Computed values

triclinic silver manganese telluride (AgMnTe2) (space group P1) by r2SCAN+rVV10 -> Fermi-level spin polarization 3 %
P4/mmm TaRu(110) on P-3m1 Pd3P2S8(0001) by r2SCAN+rVV10 -> minimum atom–atom distance between film and substrate 2.14 Å, interface dipole potential -0.93 eV